Task: estimate the r2SCAN+rVV10 result for cubic Fr₂NaHoBr₆ (Fm3̄m).
Answer: shortest Ho–Br distance 2.76 Å, shortest Na–Br distance 2.86 Å and shortest Fr–Br distance 3.97 Å